Computed values

Crystal, Symmetry, System, Functional, Remark, Result
Ba2SrAs4, Fdd2, "Se on As's site, site 16b at 0.09 0.33 1.0", r2SCAN+rVV10 with HSE06 band edges, -, 0–0 transition energy for electron capture starting from charge state +1 0.70 eV; relaxation energy for electron capture in charge state +1 0.53 eV; mean energy of the phonons coupled to electron capture by a center of charge +1 13 meV; lower-bound estimate of the Huang–Rhys parameter S for electron trapping in charge state +1 41.4; configuration-coordinate crossing-point barrier for electron capture by the +1 charge state 0.01 eV
MgS2O7, P-1, "Li on Mg's site, site 1a at 0 0 0", r2SCAN with HSE06 band edges, further charges may be stable, 0–0 transition energy for electron capture starting from charge state 0 5.77 eV; relaxation energy for electron capture in charge state 0 1.57 eV; mean energy of the phonons coupled to electron capture by a center of charge 0 94 meV; lower-bound estimate of the Huang–Rhys parameter S for electron trapping in charge state 0 16.7; configuration-coordinate crossing-point barrier for electron capture by the 0 charge state 2.80 eV; PL band maximum ħω_max for radiative capture of a CBM electron in charge state 0 4.20 eV
tetragonal GaSr2BaO4F, I4/mcm, V_{O}, r2SCAN with HSE06 band edges, further charges may be stable, 0–0 transition energy for electron capture starting from charge state +1 2.94 eV; relaxation energy for electron capture in charge state +1 1.15 eV; mean energy of the phonons coupled to electron capture by a center of charge +1 48 meV; lower-bound estimate of the Huang–Rhys parameter S for electron trapping in charge state +1 24.2; configuration-coordinate crossing-point barrier for electron capture by the +1 charge state 0.70 eV; PL band maximum ħω_max for radiative capture of a CBM electron in charge state +1 1.79 eV
YAG (Y3Al5O12), Ia-3d, interstitial Al, DFT-HSE06, further charges may be stable, "zero-phonon transition energy for hole capture by the q = +2 defect 5.12 eV; structural relaxation energy after a defect of charge +2 captures a hole 2.15 eV; mean phonon energy ħω for hole capture at q = +2 57 meV; lower limit of the Huang-Rhys parameter for hole capture at q = +2 37.8; classical activation energy for non-radiative capture of a hole by the defect with charge +2 1.03 eV; Eem (radiative h⁺ capture, initial charge +2) 2.97 eV"
trigonal bismuth triiodide, P-31m, Cu_{i}, r2SCAN+rVV10 with HSE06 band edges, -, 0–0 transition energy for electron capture starting from charge state +2 2.31 eV; relaxation energy for electron capture in charge state +2 0.37 eV; mean energy of the phonons coupled to electron capture by a center of charge +2 12 meV; lower-bound estimate of the Huang–Rhys parameter S for electron trapping in charge state +2 31.2; configuration-coordinate crossing-point barrier for electron capture by the +2 charge state 2.53 eV; PL band maximum ħω_max for radiative capture of a CBM electron in charge state +2 1.94 eV
LiSbF6, R-3, Mo on Sb's site, r2SCAN with HSE06 band edges, -, "zero-phonon transition energy for hole capture by the q = 0 defect 4.38 eV; structural relaxation energy after a defect of charge 0 captures a hole 1.37 eV; mean phonon energy ħω for hole capture at q = 0 73 meV; lower limit of the Huang-Rhys parameter for hole capture at q = 0 18.7; Eem (radiative h⁺ capture, initial charge 0) 3.02 eV"
orthorhombic bismuth gallium sulfide Bi3GaS6, Cmc21, Fe_{Ga}, r2SCAN+rVV10 with HSE06 band edges, further charges may be stable, "zero-phonon transition energy for hole capture by the q = -1 defect 1.60 eV; structural relaxation energy after a defect of charge -1 captures a hole 0.26 eV; mean phonon energy ħω for hole capture at q = -1 25 meV; lower limit of the Huang-Rhys parameter for hole capture at q = -1 10.3; classical activation energy for non-radiative capture of a hole by the defect with charge -1 1.73 eV; Eem (radiative h⁺ capture, initial charge -1) 1.34 eV"
tetragonal Ga2TeSe4, I4/m, Br_{Se}, r2SCAN+rVV10 with HSE06 band edges, -, "zero-phonon transition energy for hole capture by the q = 0 defect 1.47 eV; structural relaxation energy after a defect of charge 0 captures a hole 0.74 eV; mean phonon energy ħω for hole capture at q = 0 16 meV; lower limit of the Huang-Rhys parameter for hole capture at q = 0 46.1; classical activation energy for non-radiative capture of a hole by the defect with charge 0 0.18 eV; Eem (radiative h⁺ capture, initial charge 0) 0.72 eV"
rutile tin dioxide, P42/mnm, Li_{Sn}, DD-RSH-CAM, further charges may be stable, "zero-phonon transition energy for hole capture by the q = -2 defect 2.93 eV; structural relaxation energy after a defect of charge -2 captures a hole 1.33 eV; mean phonon energy ħω for hole capture at q = -2 54 meV; lower limit of the Huang-Rhys parameter for hole capture at q = -2 24.4; classical activation energy for non-radiative capture of a hole by the defect with charge -2 0.49 eV; Eem (radiative h⁺ capture, initial charge -2) 1.61 eV"
monoclinic rubidium terbium scandium telluride Rb2TbScTe4, P2/m, Ce_{Tb}, r2SCAN+rVV10 with HSE06 band edges, -, 0–0 transition energy for electron capture starting from charge state +1 1.46 eV; relaxation energy for electron capture in charge state +1 0.34 eV; mean energy of the phonons coupled to electron capture by a center of charge +1 17 meV; lower-bound estimate of the Huang–Rhys parameter S for electron trapping in charge state +1 20.3; configuration-coordinate crossing-point barrier for electron capture by the +1 charge state 0.92 eV; PL band maximum ħω_max for radiative capture of a CBM electron in charge state +1 1.12 eV